DFT results

We ran r2SCAN meta-GGA on Ni2Rh2Ir (space group R-3m, rhombohedral) and found that its distance to the convex hull is 71 meV/atom, its cohesion energy is 5.41 eV atom⁻¹, its DOS at E_F is 1.20 per eV per atom, its γ_band is 14.20 mJ/(mol K²), its ρ is 13.35 g/cc and its ΔE_f with SOC is 0.051 eV atom⁻¹.

We ran r2SCAN meta-GGA on LiRhAl2 (space group Fm-3m) and found that its distance to the convex hull is 0.0 meV/atom, its cohesion energy is 4.29 eV atom⁻¹, its DOS at E_F is 0.35 per eV per atom, its γ_band is 3.28 mJ/(mol K²) and its ρ is 5.05 g/cc.

We ran r2SCAN meta-GGA on LaScAu2 (space group P4/mmm) and found that its distance to the convex hull is 42 meV/atom, its cohesion energy is 4.54 eV atom⁻¹, its DOS at E_F is 0.66 per eV per atom, its γ_band is 6.20 mJ/(mol K²), its ρ is 10.64 g/cc and its ΔE_f with SOC is -0.871 eV atom⁻¹.

When Yb2RhRuO6 (space group C2/m, monoclinic) is calculated with r2SCAN meta-GGA, the distance to the convex hull is 113 meV/atom, the cohesion energy is 5.45 eV atom⁻¹, the DOS at E_F is 0.85 per eV per atom, the γ_band is 20.1 mJ/(mol K²), the ρ is 9.30 g/cc and the ΔE_f with SOC is -2.182 eV atom⁻¹.

We ran r2SCAN meta-GGA on V2Co3Ru (space group Cmmm, orthorhombic) and found that its distance to the convex hull is 107 meV/atom, its cohesion energy is 5.05 eV atom⁻¹, its DOS at E_F is 0.74 per eV per atom, its γ_band is 10.50 mJ/(mol K²) and its ρ is 8.85 g/cc.

We ran r2SCAN meta-GGA on Hf5Ti5Sn6 (space group Amm2) and found that its distance to the convex hull is 0.0 meV/atom, its cohesion energy is 5.14 eV atom⁻¹, its DOS at E_F is 0.58 per eV per atom, its γ_band is 22.1 mJ/(mol K²), its ρ is 9.49 g/cc and its ΔE_f with SOC is -0.467 eV atom⁻¹.

We ran r2SCAN meta-GGA on Y3IrGa3Ge2 (space group P-62m) and found that its distance to the convex hull is 0.0 meV/atom, its cohesion energy is 4.87 eV atom⁻¹, its DOS at E_F is 0.22 per eV per atom, its γ_band is 4.77 mJ/(mol K²), its ρ is 7.66 g/cc and its ΔE_f with SOC is -0.900 eV atom⁻¹.

We ran r2SCAN meta-GGA on ScCuIn (space group Pmma, orthorhombic) and found that its distance to the convex hull is 8 meV/atom, its cohesion energy is 3.86 eV atom⁻¹, its DOS at E_F is 0.34 per eV per atom, its γ_band is 2.40 mJ/(mol K²) and its ρ is 6.66 g/cc.

When La2Rh3PtGe4 (space group P-4m2) is calculated with r2SCAN meta-GGA, the distance to the convex hull is 52 meV/atom, the cohesion energy is 5.48 eV atom⁻¹, the DOS at E_F is 0.54 per eV per atom, the γ_band is 12.7 mJ/(mol K²), the ρ is 9.49 g/cc and the ΔE_f with SOC is -0.942 eV atom⁻¹.

When CaGa4 (space group I4/mmm, tetragonal) is calculated with r2SCAN meta-GGA, the distance to the convex hull is 0.0 meV/atom, the cohesion energy is 3.11 eV atom⁻¹, the DOS at E_F is 0.15 per eV per atom, the γ_band is 1.75 mJ/(mol K²) and the ρ is 5.34 g/cc.

When Sc12Cu5Sn (space group Immm) is calculated with r2SCAN meta-GGA, the distance to the convex hull is 27 meV/atom, the cohesion energy is 4.20 eV atom⁻¹, the DOS at E_F is 0.62 per eV per atom, the γ_band is 26.3 mJ/(mol K²), the ρ is 4.38 g/cc and the ΔE_f with SOC is -0.256 eV atom⁻¹.

We ran r2SCAN meta-GGA on Mg3Ru2Ga3 (space group P-62m, hexagonal) and found that its distance to the convex hull is 99 meV/atom, its cohesion energy is 3.48 eV atom⁻¹, its DOS at E_F is 0.50 per eV per atom, its γ_band is 9.44 mJ/(mol K²) and its ρ is 6.16 g/cc.

We ran r2SCAN meta-GGA on CaYbZn4 (space group Imm2) and found that its distance to the convex hull is 4 meV/atom, its cohesion energy is 2.01 eV atom⁻¹, its DOS at E_F is 0.63 per eV per atom, its γ_band is 8.94 mJ/(mol K²), its ρ is 6.54 g/cc and its ΔE_f with SOC is -0.354 eV atom⁻¹.

We ran r2SCAN meta-GGA on Cu2InSi (space group P2_1/m, monoclinic) and found that its distance to the convex hull is 90 meV/atom, its cohesion energy is 3.69 eV atom⁻¹, its DOS at E_F is 0.27 per eV per atom, its γ_band is 2.52 mJ/(mol K²) and its ρ is 7.16 g/cc.

When TiVPd4 (space group Pmmm, orthorhombic) is calculated with r2SCAN meta-GGA, the distance to the convex hull is 58 meV/atom, the cohesion energy is 4.76 eV atom⁻¹, the DOS at E_F is 0.83 per eV per atom, the γ_band is 11.76 mJ/(mol K²) and the ρ is 9.82 g/cc.

When Na3Mn2NpS6 (space group C2/m, monoclinic) is calculated with r2SCAN meta-GGA, the distance to the convex hull is 28 meV/atom, the cohesion energy is 4.06 eV atom⁻¹, the DOS at E_F is 0.36 per eV per atom, the γ_band is 10.2 mJ/(mol K²), the ρ is 4.13 g/cc and the ΔE_f with SOC is -1.412 eV atom⁻¹.

When Na2MnScS4 (space group P2/m, monoclinic) is calculated with r2SCAN meta-GGA, the distance to the convex hull is 33 meV/atom, the cohesion energy is 4.20 eV atom⁻¹, the DOS at E_F is 0.18 per eV per atom, the γ_band is 3.36 mJ/(mol K²) and the ρ is 2.95 g/cc.

When SrAg2TeSe4 (space group Imma, orthorhombic) is calculated with r2SCAN+rVV10, the distance to the convex hull is 110 meV/atom, the cohesion energy is 3.26 eV atom⁻¹, the DOS at E_F is 0.21 per eV per atom, the γ_band is 3.84 mJ/(mol K²), the ρ is 6.30 g/cc and the ΔE_f with SOC is -0.553 eV atom⁻¹.

When Pd3Cu2In (space group Cmmm, orthorhombic) is calculated with r2SCAN meta-GGA, the distance to the convex hull is 19 meV/atom, the cohesion energy is 4.08 eV atom⁻¹, the DOS at E_F is 0.26 per eV per atom, the γ_band is 3.66 mJ/(mol K²) and the ρ is 10.68 g/cc.

When TlAg5Te4 (space group Immm) is calculated with r2SCAN+rVV10, the distance to the convex hull is 81 meV/atom, the cohesion energy is 2.87 eV atom⁻¹, the DOS at E_F is 0.34 per eV per atom, the γ_band is 7.9 mJ/(mol K²), the ρ is 7.63 g/cc and the ΔE_f with SOC is -0.041 eV atom⁻¹.

When Sc4Si2C (space group C2/m, monoclinic) is calculated with r2SCAN meta-GGA, the distance to the convex hull is 96 meV/atom, the cohesion energy is 5.43 eV atom⁻¹, the DOS at E_F is 0.42 per eV per atom, the γ_band is 7.00 mJ/(mol K²) and the ρ is 3.37 g/cc.

We ran r2SCAN meta-GGA on Y8CN3S4 (space group R-3m, rhombohedral) and found that its distance to the convex hull is 15 meV/atom, its cohesion energy is 6.15 eV atom⁻¹, its DOS at E_F is 0.29 per eV per atom, its γ_band is 11.0 mJ/(mol K²) and its ρ is 5.15 g/cc.

When Sc2RuGe2 (space group C2/m, monoclinic) is calculated with r2SCAN meta-GGA, the distance to the convex hull is 40 meV/atom, the cohesion energy is 5.25 eV atom⁻¹, the DOS at E_F is 0.56 per eV per atom, the γ_band is 6.55 mJ/(mol K²) and the ρ is 6.19 g/cc.

When VCo2Ni5 (space group Fmm2, orthorhombic) is calculated with r2SCAN meta-GGA, the distance to the convex hull is 90 meV/atom, the cohesion energy is 4.71 eV atom⁻¹, the DOS at E_F is 1.00 per eV per atom, the γ_band is 18.88 mJ/(mol K²) and the ρ is 8.87 g/cc.

When Sc6C2PS3 (space group C2/m, monoclinic) is calculated with r2SCAN meta-GGA, the distance to the convex hull is 16 meV/atom, the cohesion energy is 5.98 eV atom⁻¹, the DOS at E_F is 0.18 per eV per atom, the γ_band is 5.2 mJ/(mol K²) and the ρ is 3.58 g/cc.

When Hf2NiPt (space group Amm2) is calculated with r2SCAN meta-GGA, the distance to the convex hull is 20 meV/atom, the cohesion energy is 6.61 eV atom⁻¹, the DOS at E_F is 0.50 per eV per atom, the γ_band is 4.76 mJ/(mol K²), the ρ is 14.53 g/cc and the ΔE_f with SOC is -0.847 eV atom⁻¹.

We ran r2SCAN meta-GGA on Nb2V3Rh (space group P63/mmc) and found that its distance to the convex hull is 0.0 meV/atom, its cohesion energy is 5.64 eV atom⁻¹, its DOS at E_F is 0.93 per eV per atom, its γ_band is 13.20 mJ/(mol K²) and its ρ is 8.08 g/cc.

We ran r2SCAN meta-GGA on AuSc4N3 (space group P6_3/mmc, hexagonal) and found that its distance to the convex hull is 83 meV/atom, its cohesion energy is 6.00 eV atom⁻¹, its DOS at E_F is 0.34 per eV per atom, its γ_band is 6.40 mJ/(mol K²), its ρ is 6.42 g/cc and its ΔE_f with SOC is -1.771 eV atom⁻¹.

We ran r2SCAN meta-GGA on HfIrCu (space group Cmcm, orthorhombic) and found that its distance to the convex hull is 27 meV/atom, its cohesion energy is 6.47 eV atom⁻¹, its DOS at E_F is 0.58 per eV per atom, its γ_band is 4.08 mJ/(mol K²), its ρ is 14.97 g/cc and its ΔE_f with SOC is -0.675 eV atom⁻¹.

We ran r2SCAN meta-GGA on Sr2AgGa4Al3 (space group P-4m2) and found that its distance to the convex hull is 31 meV/atom, its cohesion energy is 3.25 eV atom⁻¹, its DOS at E_F is 0.29 per eV per atom, its γ_band is 6.8 mJ/(mol K²) and its ρ is 5.00 g/cc.

We ran r2SCAN meta-GGA on Ca4MgPd3 (space group I4/mcm, tetragonal) and found that its distance to the convex hull is 31 meV/atom, its cohesion energy is 3.38 eV atom⁻¹, its DOS at E_F is 0.43 per eV per atom, its γ_band is 8.16 mJ/(mol K²) and its ρ is 4.47 g/cc.

We ran r2SCAN meta-GGA on Sc2ZrGa2 (space group P4/mbm, tetragonal) and found that its distance to the convex hull is 94 meV/atom, its cohesion energy is 4.43 eV atom⁻¹, its DOS at E_F is 0.82 per eV per atom, its γ_band is 9.65 mJ/(mol K²) and its ρ is 5.27 g/cc.